Computed values

Formula, Space group, Theory, Result
SiS2, Pa-3, rev-vdW-DF2, conventional cell volume (Z = 4) 190.0 Å³
CdLaCsSe3, Cmcm, PBEsol, unit cell volume 791.3 Å³; number of atoms in the cell 24
CaZrAs2O8, I-4m2, r²SCAN, unit cell volume 296.9 Å³; number of atoms in the cell 24
Zn4CsSbP2, R-3m, r²SCAN, "unit-cell volume (hexagonal axes, 24 atoms) 566.2 Å³; volume per atom 23.59 Å³"
Mg3AuAg2, P4/mmm, PBEsol, unit-cell volume (6 atoms) 105.3 Å³; volume per atom 17.55 Å³
half-Heusler MgPtSb, F-43m, r2SCAN+rVV10, unit cell volume (12 atoms) 246.6 Å³
GaIn3Se4, P3m1, PBE+D3(BJ), unit cell volume 224.1 Å³; number of formula units Z 1
K4H4Te3S, P1, PET-MAD-S 1.6+D3(BJ) (machine-learned potential), conventional cell volume 318.6 Å³; number of formula units Z 1